Computed values

calcium zirconium borate (#148) was studied in r²SCAN, where its unit cell volume (hexagonal axes) equals 340.5 Å³ and its number of formula units Z equals 3. Within PBE, altaite (lead(II) telluride) is found to have a unit cell volume (Z = 4) of 283.5 Å³. Within r²SCAN, SbGaF6 (#148) is found to have a cell volume V (hexagonal axes) of 341.2 Å³, a number of atoms in the cell of 24 and a volume per atom of 14.22 Å³. TiSnSe3 (#11) was studied in r2SCAN+rVV10, where its cell volume V (10 atoms) equals 244.2 Å³.